DFT results

[DFT (r2SCAN)] Suzuki-type Na6MnCl8: cell volume V (Z = 4) = 1391 Å³
[r²SCAN+rVV10] rhombohedral MgGa2Se2S2 [R-3m]: unit cell volume (hexagonal axes) = 471.9 Å³, number of atoms in the cell = 21
[PBE+D3(BJ)] hexagonal Mo2SSe3 [P-6m2]: volume of the conventional unit cell = 229.1 Å³, number of formula units Z = 2
[MACE-MPA-0 (machine-learned potential)] tetragonal RhSn2 [I4/mcm]: unit cell volume (Z = 4) = 241.6 Å³
[r²SCANh] La3CI6 [P-1]: unit-cell volume (Z = 2) = 823.2 Å³, volume per atom = 41.16 Å³
[MACE-MPA-0 (machine-learned potential)] cubic trinickel silicide [Pm-3m]: unit cell volume (Z = 1) = 43.08 Å³, volume per atom = 10.77 Å³
[DFT (r2SCAN)] AlB2-type zirconium diboride [P6/mmm]: unit cell volume (3 atoms) = 30.79 Å³
[DFT (r2SCAN)] monoclinic Na2RuOsO6 [P21/c]: cell volume V (20 atoms) = 214.4 Å³
[DFT-LDA] MgPd2Sn [Fm-3m]: volume of the unit cell (16 atoms) = 256.6 Å³
[MACE-MPA-0 (machine-learned potential)] RhAgPtAl5 [P3m1]: conventional cell volume (8 atoms) = 129.3 Å³, volume per atom = 16.17 Å³
[SevenNet-0 (machine-learned potential)] orthorhombic Ca2ScNbO6 [Pmm2]: conventional cell volume (Z = 1) = 140.3 Å³
[r²SCAN+rVV10] tetragonal Y2Tc3NiP4 [P-4m2]: unit cell volume = 155.5 Å³, number of formula units Z = 1
[r²SCAN+rVV10] Zr2WO7 [P21]: conventional cell volume = 963.2 Å³, number of atoms in the cell = 80, volume per atom = 12.04 Å³
[r²SCAN+rVV10] monoclinic K2PrSbS4 [P21]: volume of the unit cell = 439.4 Å³, number of atoms in the cell = 16
[DFT (r2SCAN)] cubic Cu3AlS4 [P-43m]: volume of the unit cell (8 atoms) = 143.1 Å³
[r²SCAN+rVV10] monoclinic HgGe3Si4As2 [C2]: volume of the conventional unit cell = 442.0 Å³, number of formula units Z = 2